DFT results

| Formula | Space group | System | Method | Remark | Result |
|---|---|---|---|---|---|
| zinc-blende CdTe | F-43m | As on Te's site next to Cl on Te's site | DFT-HSE06 | the host may rearrange around As_Te–Cl_Te(+2); shallow levels aren't counted | highest stable charge state q_max 2 e |
| zinc-blende GaAs | F-43m | Si on Ga's site next to interstitial H | DFT-HSE06 | shallow levels aren't counted | highest stable charge state q_max 2 e; lowest stable charge state 0 e |
| β-silicon nitride | - | carbon-hafnium pair (C_Si–Hf_Si) | DFT-HSE06 | shallow levels aren't counted | highest stable charge state q_max 1 e |
| monoclinic HfO2 | P21/c | Si on Hf's site next to interstitial F | DFT-HSE06 | Si_Hf–F_i(+2) can rearrange into a lower defect; Si_Hf–F_i can rearrange into a lower defect; the host may rearrange around Si_Hf–F_i(+2); shallow levels aren't counted | highest stable charge state q_max 2 e |
| HfZrO4 | Pc | La on Zr's site next to Mg on Hf's site, an ordered alloy | DFT-HSE06 | the host may rearrange around La_Zr–Mg_Hf(+2); shallow levels aren't counted | highest stable charge state q_max 2 e |
| α-quartz silicon dioxide | - | aluminum-lithium pair (Al_Si–Li_i) | DFT-HSE06 | shallow levels aren't counted | highest stable charge state q_max 1 e |
| anatase (titania) | - | magnesium-magnesium pair (Mg_Ti–Mg_Ti) | DFT-HSE06 | the host may rearrange around Mg_Ti–Mg_Ti(0); shallow levels aren't counted | highest stable charge state q_max 0 e |
| wurtzite gallium(III) nitride | - | lithium-hydrogen pair (Li_Ga–H_i) | DFT-HSE06 | shallow levels aren't counted | highest stable charge state q_max 1 e; lowest stable charge state -1 e |